1. L1₂-ordered AgPt3: TPSS unit cell volume (4 atoms) 62.46 Å³